Calculated properties

1. MgHgPb2P4 (I-4): MS-PBEl volume of the unit cell (16 atoms) 433.7 Å³
2. monoclinic Ta2CrMn2V (C2/m, #12): DFT-r2SCAN (remark: doubtful) unit cell volume (Z = 2) 167.7 Å³, volume per atom 13.97 Å³
3. orthorhombic MoIr2Co (Amm2, #38): DFT-HSE06 (remark: doubtful) unit cell volume (Z = 4) 219.2 Å³
4. rhombohedral Y2Pt3Cu (R-3m, #166): DFT-PBEsol unit cell volume (hexagonal axes) 317.5 Å³, number of formula units Z 3
5. orthorhombic Cu3AgIn3Sn (Pmm2, #25): DFT-PBE cell volume V (8 atoms) 154.9 Å³, volume per atom 19.36 Å³
6. tetragonal Li5PS (P4/mmm, #123): SevenNet-l3i5 (machine-learned potential) unit cell volume 100.4 Å³, number of atoms in the cell 7
7. PbAc2MnO6 (P21/c): DFT-HSE06 unit cell volume 296.0 Å³, number of atoms in the cell 20
8. PbSiO3 (Pna21): DFT-PBE cell volume V 337.0 Å³, number of formula units Z 4, volume per atom 16.85 Å³
9. Al5Ga3P4As4 (Cm): GFN1-xTB (tight binding) cell volume 750.3 Å³, number of formula units Z 2, volume per atom 23.45 Å³
10. MnRuO3(SO4) (P-1): r²SCAN+U+rVV10 volume of the conventional unit cell 462.4 Å³, number of formula units Z 4
11. NiCo2Se4 (Fd-3m): PET-OMat-S (machine-learned potential) unit cell volume (Z = 8) 965.3 Å³
12. β-Mg2P2O7 (C2/m): LAK conventional cell volume (Z = 2) 234.2 Å³
13. rhombohedral Ag (R-3m, #166): MACE-MPA-0 (machine-learned potential) unit cell volume (hexagonal axes, 9 atoms) 162.2 Å³, volume per atom 18.03 Å³
14. Mn6GaGe (P4/mmm): DFT-PBE cell volume 97.60 Å³, number of formula units Z 1
15. orthorhombic TiTaMoAl9 (Fmm2, #42): DFT-PBE unit cell volume 749.2 Å³, number of formula units Z 4
16. rhombohedral TiMoCN (R3m, #160): DFT-PBEsol cell volume (hexagonal axes, Z = 3) 117.4 Å³, volume per atom 9.782 Å³